DFT (r2SCAN) run on Ti3Mo2C3N2 [P63/mmc, hexagonal] finished: mass density = 6.71 g/cc, E_coh per atom = 6.84 eV atom⁻¹, electronic DOS g(EF) = 0.24 per eV per atom